Al2ZnPt2Si in I-42d, tetragonal was studied in PBEsol, where its cell volume (Z = 4) equals 397.7 Å³.